crystal  symmetry  system  functional  ε⊥ (normal to the (11-20) plane) [%]
Sc2S3 (scandium(III) sulfide)  R-3c  (11-20) biaxial strain, ε = -0.8%  r2SCAN meta-GGA  0.774